orthorhombic SrIn$_2$Sn$_6$ (Cmmm) | r2SCAN | electrons per atom (filled shells, Sn 5p) 2.6 | band centre from the Fermi level (filled shells, Sn 5p) -2.83 eV
BiPtF7 (P21/c) | r2SCAN | electrons per atom (filled shells, F 2p) 5.6 | band centre from the valence band top (filled shells, F 2p) -3.43 eV
hexagonal Ba$_3$Rh$_2$MoO$_9$ (P6$_3$/mmc) | r2SCAN | electrons per atom (filled shells, O 2p) 5.0 | band centre from the valence band top (filled shells, O 2p) -3.87 eV
CrRu3 (P63/mmc) | r2SCAN | electrons per atom (filled shells, Cr 3d) 4.9 | band centre from the Fermi level (filled shells, Cr 3d) -2.13 eV | electrons per atom (filled shells, Ru 4d) 7.2 | band centre from the Fermi level (filled shells, Ru 4d) -2.91 eV
monoclinic La$_6$Zr$_8$F$_{47}$ (C2) | r2SCAN | electrons per atom (filled shells, F 2p) 5.5 | band centre from the Fermi level (filled shells, F 2p) -7.88 eV
tetragonal FeGeAsO (P4/nmm) | r2SCAN+rVV10 | electrons per atom (filled shells, Fe 3d) 6.2 | band centre from the Fermi level (filled shells, Fe 3d) -4.06 eV | electrons per atom (filled shells, Ge 4s) 1.6 | band centre from the Fermi level (filled shells, Ge 4s) -8.70 eV | electrons per atom (filled shells, Ge 4p) 1.8 | band centre from the Fermi level (filled shells, Ge 4p) -4.28 eV
hexagonal BaLaPd$_4$Sn$_2$ (P$\bar{6}$m2) | r2SCAN | electrons per atom (filled shells, Pd 4d) 9.4 | band centre from the Fermi level (filled shells, Pd 4d) -3.09 eV | electrons per atom (filled shells, Sn 5s) 1.4 | band centre from the Fermi level (filled shells, Sn 5s) -7.82 eV | electrons per atom (filled shells, Sn 5p) 3.0 | band centre from the Fermi level (filled shells, Sn 5p) -2.71 eV
A15 Mo$_3$Ir | r2SCAN | electrons per atom (filled shells, Mo 4d) 5.2 | band centre from the Fermi level (filled shells, Mo 4d) -2.98 eV | electrons per atom (filled shells, Ir 5d) 7.8 | band centre from the Fermi level (filled shells, Ir 5d) -3.89 eV
Li3Bi7S12 (C2/m) | r2SCAN | electrons per atom (filled shells, Bi 6s) 1.9 | band centre from the valence band top (filled shells, Bi 6s) -9.94 eV | electrons per atom (filled shells, Bi 6p) 2.2 | electrons per atom (filled shells, S 3p) 4.8 | band centre from the valence band top (filled shells, S 3p) -2.14 eV
TmPd2Sn (Fm-3m) | r2SCAN | electrons per atom (filled shells, Sn 5p) 2.9 | band centre from the Fermi level (filled shells, Sn 5p) -3.23 eV
Ho2NiB4O10 (P21/c) | r2SCAN+U | electrons per atom (filled shells, Ho 5d) 1.2 | band centre from the valence band top (filled shells, Ho 5d) -3.48 eV | electrons per atom (filled shells, Ni 3d) 8.2 | band centre from the valence band top (filled shells, Ni 3d) -2.62 eV | electrons per atom (filled shells, B 2p) 1.0 | band centre from the valence band top (filled shells, B 2p) -5.85 eV
monoclinic Zr$_6$As$_2$S (C2/m) | r2SCAN | electrons per atom (filled shells, Zr 4d) 3.2 | band centre from the Fermi level (filled shells, Zr 4d) -1.95 eV | electrons per atom (filled shells, As 4s) 1.5 | band centre from the Fermi level (filled shells, As 4s) -11.85 eV | electrons per atom (filled shells, As 4p) 3.7 | band centre from the Fermi level (filled shells, As 4p) -4.00 eV
triclinic CuC$_{10}$N$_2$H$_8$Br$_4$ (P$\bar{1}$) | r2SCAN+rVV10 | electrons per atom (filled shells, N 2p) 3.5 | band centre from the valence band top (filled shells, N 2p) -5.88 eV | electrons per atom (filled shells, H 1s) 0.7 | band centre from the valence band top (filled shells, H 1s) -6.62 eV | electrons per atom (filled shells, Cu 3d) 9.4 | band centre from the valence band top (filled shells, Cu 3d) -2.52 eV
orthorhombic Li$_2$Fe$_2$Mo$_3$O$_{12}$ (Pbcn) | r2SCAN+U | electrons per atom (filled shells, Fe 3d) 6.1 | band centre from the valence band top (filled shells, Fe 3d) -3.39 eV | electrons per atom (filled shells, Mo 4d) 3.4 | band centre from the valence band top (filled shells, Mo 4d) -5.70 eV | electrons per atom (filled shells, O 2p) 4.9 | band centre from the valence band top (filled shells, O 2p) -4.13 eV
tetragonal Ca$_2$Cu$_4$Ga$_3$Sn (P$\bar{4}$m2) | r2SCAN | electrons per atom (filled shells, Cu 3d) 9.7 | band centre from the Fermi level (filled shells, Cu 3d) -3.36 eV | electrons per atom (filled shells, Ga 4s) 1.4 | band centre from the Fermi level (filled shells, Ga 4s) -6.39 eV | electrons per atom (filled shells, Ga 4p) 2.8 | band centre from the Fermi level (filled shells, Ga 4p) -2.61 eV
rhombohedral BaSnO$_3$ (R$\bar{3}$m) | r2SCAN | electrons per atom (filled shells, O 2p) 5.2 | band centre from the valence band top (filled shells, O 2p) -1.74 eV
RbVO(SO4)2 (P212121) | r2SCAN | electrons per atom (filled shells, O 2p) 4.8 | band centre from the valence band top (filled shells, O 2p) -2.74 eV
orthorhombic SrP$_8$N$_{14}$ (Cmcm) | r2SCAN | electrons per atom (filled shells, P 3p) 1.5 | band centre from the valence band top (filled shells, P 3p) -7.12 eV | electrons per atom (filled shells, N 2p) 4.4 | band centre from the valence band top (filled shells, N 2p) -3.75 eV
La2ScNi9 (R-3m) | r2SCAN | electrons per atom (filled shells, Ni 3d) 8.8 | band centre from the Fermi level (filled shells, Ni 3d) -2.03 eV
Rb3U2PuTe6 (C2/m) | r2SCAN+rVV10 | electrons per atom (filled shells, Rb 4p) 6.0 | band centre from the valence band top (filled shells, Rb 4p) -12.03 eV | electrons per atom (filled shells, U 6d) 2.0 | electrons per atom (filled shells, U 5f) 3.1 | band centre from the valence band top (filled shells, U 5f) -0.29 eV | electrons per atom (filled shells, Pu 6d) 2.0
Sc4O (Pm-3m) | r2SCAN | electrons per atom (filled shells, Sc 3d) 1.8 | band centre from the Fermi level (filled shells, Sc 3d) -1.24 eV | electrons per atom (filled shells, O 2p) 5.0 | band centre from the Fermi level (filled shells, O 2p) -6.25 eV
monoclinic K$_2$BaUI$_8$ (P2/m) | r2SCAN+U | electrons per atom (filled shells, K 3p) 6.0 | band centre from the valence band top (filled shells, K 3p) -12.83 eV | electrons per atom (filled shells, Ba 5p) 6.0 | band centre from the valence band top (filled shells, Ba 5p) -12.48 eV | electrons per atom (filled shells, U 6d) 2.4 | electrons per atom (filled shells, U 5f) 2.8
orthorhombic V$_2$Rh$_3$Pd$_3$ (Pmmm) | r2SCAN | electrons per atom (filled shells, V 3d) 3.7 | band centre from the Fermi level (filled shells, V 3d) -2.24 eV | electrons per atom (filled shells, Rh 4d) 8.2 | band centre from the Fermi level (filled shells, Rh 4d) -2.90 eV | electrons per atom (filled shells, Pd 4d) 9.2 | band centre from the Fermi level (filled shells, Pd 4d) -3.60 eV
trigonal BaGaPO (P3m1) | r2SCAN | electrons per atom (filled shells, P 3p) 4.0 | band centre from the valence band top (filled shells, P 3p) -1.65 eV | electrons per atom (filled shells, O 2p) 5.2 | band centre from the valence band top (filled shells, O 2p) -2.64 eV